DFT results

1. Os2B3 in P63/mmc, No. 194: mBEEF unit cell volume 93.59 Å³, number of atoms in the cell 10